Computed values

DD-r2SCANH predicts that CaGa4O7 [C2/c] has a calculated minimum vertical band gap of 5.924 eV.
HSE06+D3 gives a two-dimensional crystal of triclinic niobium trisulphide (2 layers) a VBM depth below vacuum of 5.37 eV.
r2SCAN + SOC gives holes in Al2Se3 [Cc] an absolute Seebeck coefficient S(T = 600 K) at doping level N = 1e+18 cm⁻³ of 701 μV/K, an absolute Seebeck coefficient S(T = 600 K) at doping level N = 1e+19 cm⁻³ of 503 μV/K, an absolute Seebeck coefficient S(T = 600 K) at doping level N = 1e+20 cm⁻³ of 306 μV/K and an absolute Seebeck coefficient S(T = 600 K) at doping level N = 1e+21 cm⁻³ of 121 μV/K.
r2SCAN predicts that In2PaTaO8 [Cmmm] has a principal component of the electric field gradient at the tantalum site of 14.9 ×10²¹ V/m², an asymmetry parameter η of the Ta EFG tensor of 0.55, a Ta quadrupolar coupling magnitude of 1143 MHz and a max. NQR freq. (Ta) of 237 MHz.
r2SCAN with HSE06 band edges predicts that substitutional Sn on the In site (Sn(In)) in In3PO4 [P6_3] (in the growth that favours it most) has a charge-state +1 formation energy (E_F at the VB maximum) of 0.37 eV and a charge-state -1 formation energy (E_F at the VB maximum) of 1.97 eV.
r2SCAN+rVV10 with HSE06 band edges gives Ta2Si(112)/cubic C(111) (remark: this method failed a lab check: a barrier's change between two metals on one substrate) an n-type Schottky barrier height of 3.99 eV and a p-type Schottky barrier height of 1.31 eV.
DD-RSH-CAM predicts that substitutional S on the Cl site (S(Cl)) (2-fold site) in H8CdCuO4Cl4 [P-1] (1 in 12) has a calculated energy gap between occupied and unoccupied states of 3.098 eV, a net μ_spin per cell of 4 μ_B and a largest on-site spin moment of 0.894 μ_B.
rVV10 gives Ti2Sn3S7Se3 [P3m1] (+0.75% uniaxial strain along [11-20]) a frequency of the lowest Γ-point optical mode (negative values denote imaginary frequencies) of 15.18 cm⁻¹.